First-principles data

When Fe3Co [P2/m] is calculated with PBEsol+SOC, the magnetic moment is 9.18 μB per formula unit.
When L12 TiPd3 [Pm-3m] is calculated with r2SCAN+rVV10, the magnetic moment is 0.00 μB per formula unit.
When NbSnB [Cmcm] is calculated with r2SCAN+rVV10, the magnetic moment is 0.00 μB per formula unit.
When VNb2C [P63/mmc] is calculated with MS2 (remark: not the ground state), the magnetic moment is 1.74 μB per formula unit.
We ran r2SCAN on K2SbF6 [P4_2/mnm] and found that its magnetic moment is 0.00 μB per formula unit.
We ran r2SCAN on ScNi3Ga2 [P-3m1] and found that its magnetic moment is 0.00 μB per formula unit.
When TiFe5 [F-43m] is calculated with r2SCAN, the magnetic moment is 11.61 μB per formula unit.
We ran PBEsol on La2YThN4 [R-3m] and found that its magnetic moment is 0.00 μB per formula unit.